Calculated properties

Crystal, Space group, Method, Hull distance [meV per atom], Cohesive energy Ec [eV per atom], Volumetric mass density [g cm⁻³], lab value
rhombohedral TiZnO3, "R-3c, rhombohedral", r²SCAN, 67, 5.53, 5.23, TiZnO3 (R-3): density = 5.16 g/cm³